Sc3Co2Si3 (space group Cmcm) by PBEsol+DMFT at 600 K with a fixed double counting => magnetic-ion character at the poorer band edge in DMFT, set to 0 if gapless or if a wide band determines the gap 0.00 %, electronic heat capacity coefficient by DMFT 16.16 mJ/(mol K²)
HfVCrC (space group P4/nmm), double counting: fixed, bands: pbesol, kelvin: 600 by PBEsol+DMFT at 600 K with a fixed double counting => magnetic-ion character at the poorer band edge in DMFT, set to 0 if gapless or if a wide band determines the gap 0.00 %, electronic heat capacity coefficient by DMFT 13.6 mJ/(mol K²)
Sc4Co3NiIn2 (space group Amm2), double counting: fixed, bands: r2scan, kelvin: 600 by r2SCAN+DMFT at 600 K with a fixed double counting => magnetic-ion character at the poorer band edge in DMFT, set to 0 if gapless or if a wide band determines the gap 0.00 %, electronic heat capacity coefficient by DMFT 34 mJ/(mol K²)
NiPt (space group Pm-3m), double counting: fixed, bands: pbesol, kelvin: 600 by PBEsol+DMFT at 600 K with a fixed double counting => magnetic-ion character at the poorer band edge in DMFT, set to 0 if gapless or if a wide band determines the gap 0.00 %, electronic heat capacity coefficient by DMFT 13.4 mJ/(mol K²); vs experiment: Pt0.5Ni0.5 (alloy, disordered fcc, Fm-3m): Sommerfeld coefficient 12.81 mJ/(mol K²) (polycrystal, disordered, low-temperature specific heat)
Nb3Ga2C (space group P4132) by PBEsol+DMFT at 600 K with a fixed double counting => magnetic-ion character at the poorer band edge in DMFT, set to 0 if gapless or if a wide band determines the gap 0.00 %, electronic heat capacity coefficient by DMFT 3.36 mJ/(mol K²)
Y2Ni2Ga7Ge (space group I4mm) by PBEsol+DMFT at 600 K with a fixed double counting => magnetic-ion character at the poorer band edge in DMFT, set to 0 if gapless or if a wide band determines the gap 0.00 %, electronic heat capacity coefficient by DMFT 11.3 mJ/(mol K²)
C15 YNi2 by r2SCAN+DMFT at 600 K with a fixed double counting => magnetic-ion character at the poorer band edge in DMFT, set to 0 if gapless or if a wide band determines the gap 0.00 %, electronic heat capacity coefficient by DMFT 2.7 mJ/(mol K²)
V3Mn5NiGa3 (space group I-4m2), double counting: fixed, bands: r2scan, kelvin: 600 by r2SCAN+DMFT at 600 K with a fixed double counting => magnetic-ion character at the poorer band edge in DMFT, set to 0 if gapless or if a wide band determines the gap 0.00 %, electronic heat capacity coefficient by DMFT 66 mJ/(mol K²)
Ta3GaC (space group Cmcm) by PBEsol+DMFT at 600 K with a fixed double counting => magnetic-ion character at the poorer band edge in DMFT, set to 0 if gapless or if a wide band determines the gap 0.00 %, electronic heat capacity coefficient by DMFT 5.35 mJ/(mol K²)
YFe2Si2 (space group I4/mmm) by PBEsol+DMFT at 600 K with a fixed double counting => magnetic-ion character at the poorer band edge in DMFT, set to 0 if gapless or if a wide band determines the gap 0.00 %, electronic heat capacity coefficient by DMFT 41.80 mJ/(mol K²)
LiFe3Al4 (space group I4/mmm), double counting: fixed, bands: r2scan, kelvin: 600 by r2SCAN+DMFT at 600 K with a fixed double counting => magnetic-ion character at the poorer band edge in DMFT, set to 0 if gapless or if a wide band determines the gap 0.00 %, electronic heat capacity coefficient by DMFT 13.6 mJ/(mol K²)
Y2CrC2 (space group Pnma), double counting: fixed, bands: pbesol, kelvin: 600 by PBEsol+DMFT at 600 K with a fixed double counting => magnetic-ion character at the poorer band edge in DMFT, set to 0 if gapless or if a wide band determines the gap 0.00 %, electronic heat capacity coefficient by DMFT 11.0 mJ/(mol K²)
Cr3CoNiGeC (space group F-43m), double counting: fixed, bands: r2scan, kelvin: 600 by r2SCAN+DMFT at 600 K with a fixed double counting => magnetic-ion character at the poorer band edge in DMFT, set to 0 if gapless or if a wide band determines the gap 0.00 %, electronic heat capacity coefficient by DMFT 39.9 mJ/(mol K²)
MoSi2-type Ti2Pd by r2SCAN+DMFT at 600 K with a fixed double counting => magnetic-ion character at the poorer band edge in DMFT, set to 0 if gapless or if a wide band determines the gap 0.00 %, electronic heat capacity coefficient by DMFT 4.59 mJ/(mol K²)
LaCo2B2 (space group I4/mmm), double counting: fixed, bands: r2scan, kelvin: 600 by r2SCAN+DMFT at 600 K with a fixed double counting => magnetic-ion character at the poorer band edge in DMFT, set to 0 if gapless or if a wide band determines the gap 0.00 %, electronic heat capacity coefficient by DMFT 5 mJ/(mol K²)
D019 Ti3Al by PBEsol+DMFT at 600 K with a fixed double counting => magnetic-ion character at the poorer band edge in DMFT, set to 0 if gapless or if a wide band determines the gap 0.00 %, electronic heat capacity coefficient by DMFT 7.6 mJ/(mol K²)
Sc3Fe7B2 (space group R-3m) by PBEsol+DMFT at 600 K with a fixed double counting => magnetic-ion character at the poorer band edge in DMFT, set to 0 if gapless or if a wide band determines the gap 0.00 %, electronic heat capacity coefficient by DMFT 130 mJ/(mol K²)
ZrCoGe2 (space group P4/nmm) by r2SCAN+DMFT at 600 K with a fixed double counting => magnetic-ion character at the poorer band edge in DMFT, set to 0 if gapless or if a wide band determines the gap 0.00 %, electronic heat capacity coefficient by DMFT 5.2 mJ/(mol K²)
Ca2NiC2 (space group C2/c) by PBEsol+DMFT at 600 K with a fixed double counting => magnetic-ion character at the poorer band edge in DMFT, set to 0 if gapless or if a wide band determines the gap 0.00 %, electronic heat capacity coefficient by DMFT 7.20 mJ/(mol K²)
Ni3Cu13 (space group Amm2) by PBEsol+DMFT at 600 K with a fixed double counting => magnetic-ion character at the poorer band edge in DMFT, set to 0 if gapless or if a wide band determines the gap 0.00 %, electronic heat capacity coefficient by DMFT 23.4 mJ/(mol K²)
Ti2Zn2In (space group Cmmm) by PBEsol+DMFT at 600 K with a fixed double counting => magnetic-ion character at the poorer band edge in DMFT, set to 0 if gapless or if a wide band determines the gap 0.00 %, electronic heat capacity coefficient by DMFT 11.10 mJ/(mol K²)
BaNi2Sb4 (space group Fddd) by PBEsol+DMFT at 600 K with a fixed double counting => magnetic-ion character at the poorer band edge in DMFT, set to 0 if gapless or if a wide band determines the gap 0.00 %, electronic heat capacity coefficient by DMFT 10.15 mJ/(mol K²)
Y3Ni3Ga8 (space group Immm), double counting: fixed, bands: r2scan, kelvin: 600 by r2SCAN+DMFT at 600 K with a fixed double counting => magnetic-ion character at the poorer band edge in DMFT, set to 0 if gapless or if a wide band determines the gap 0.00 %, electronic heat capacity coefficient by DMFT 14.6 mJ/(mol K²)
Nb6NiRh (space group Pm-3) by r2SCAN+DMFT at 600 K with a fixed double counting => magnetic-ion character at the poorer band edge in DMFT, set to 0 if gapless or if a wide band determines the gap 0.00 %, electronic heat capacity coefficient by DMFT 12.16 mJ/(mol K²)
C54 TiGe2 by PBEsol+DMFT at 600 K with a fixed double counting => magnetic-ion character at the poorer band edge in DMFT, set to 0 if gapless or if a wide band determines the gap 0.00 %, electronic heat capacity coefficient by DMFT 3 mJ/(mol K²)
NiSbAs (space group Pmn21) by r2SCAN+DMFT at 600 K with a fixed double counting => magnetic-ion character at the poorer band edge in DMFT, set to 0 if gapless or if a wide band determines the gap 0.00 %, electronic heat capacity coefficient by DMFT 3.51 mJ/(mol K²)
Zr8Co2N (space group C2/m) by PBEsol+DMFT at 600 K with a fixed double counting => magnetic-ion character at the poorer band edge in DMFT, set to 0 if gapless or if a wide band determines the gap 0.00 %, electronic heat capacity coefficient by DMFT 29.5 mJ/(mol K²)
YCo3Ni2 (space group P6/mmm) by PBEsol+DMFT at 600 K with a fixed double counting => magnetic-ion character at the poorer band edge in DMFT, set to 0 if gapless or if a wide band determines the gap 0.00 %, electronic heat capacity coefficient by DMFT 79.2 mJ/(mol K²)
FeB2 (space group P21/m), double counting: fixed, bands: pbesol, kelvin: 600 by PBEsol+DMFT at 600 K with a fixed double counting => magnetic-ion character at the poorer band edge in DMFT, set to 0 if gapless or if a wide band determines the gap 0.00 %, electronic heat capacity coefficient by DMFT 8.1 mJ/(mol K²)
HfVW (space group Cmcm), double counting: fixed, bands: pbesol, kelvin: 600 by PBEsol+DMFT at 600 K with a fixed double counting => magnetic-ion character at the poorer band edge in DMFT, set to 0 if gapless or if a wide band determines the gap 0.00 %, electronic heat capacity coefficient by DMFT 8.82 mJ/(mol K²)
V2C (space group P-3m1) by r2SCAN+DMFT at 600 K with a fixed double counting => magnetic-ion character at the poorer band edge in DMFT, set to 0 if gapless or if a wide band determines the gap 0.00 %, electronic heat capacity coefficient by DMFT 2.76 mJ/(mol K²); vs experiment: VC0.5 (alloy, orthorhombic, Pbcn): Sommerfeld coefficient 2.27 mJ/(mol K²)
Ti4TaC4 (space group C2/m), double counting: fixed, bands: r2scan, kelvin: 600 by r2SCAN+DMFT at 600 K with a fixed double counting => magnetic-ion character at the poorer band edge in DMFT, set to 0 if gapless or if a wide band determines the gap 0.00 %, electronic heat capacity coefficient by DMFT 6.93 mJ/(mol K²)